trigonal Zn₂Ni₃Ti(10-10) in #164, 10.6 Å thick film by DFT (r2SCAN) -> surface energy 2.12 J/m²
orthorhombic GaYBa₂Te₅ in #36 by r²SCAN+rVV10 shifted to the HSE06 gap -> refractive index at 589 nm (along a) 3.08, refractive index at 589 nm (along b) 2.89, refractive index at 589 nm (along c) 2.93